Computed values

Sr2ZnSbP (space group P21/m)
functional: r²SCAN+rVV10
vib. entropy (50 K): 30.0 J/(mol K)
vib. entropy (100 K): 80.0 J/(mol K)
vib. entropy (200 K): 151.0 J/(mol K)
vib. entropy (298 K): 197.5 J/(mol K)
vib. entropy (600 K): 282.5 J/(mol K)
vib. entropy (1000 K): 345.5 J/(mol K)

B₂FeMo₂ (space group No. 127)
functional: r2SCAN
vib. entropy (50 K): 2.0 J/(mol K)
vib. entropy (100 K): 16.0 J/(mol K)
vib. entropy (200 K): 55.0 J/(mol K)
vib. entropy (298 K): 89.0 J/(mol K)
vib. entropy (600 K): 164.5 J/(mol K)
vib. entropy (1000 K): 225.0 J/(mol K)